Computed values

ordered ZrSe0.5S1.5 (space group C2/m), F_S defect, site 4i at 0.37 0 0.05, in the growth that favours it most by r2SCAN+rVV10 with HSE06 band edges -> formation energy with Fermi level in mid gap 0.23 eV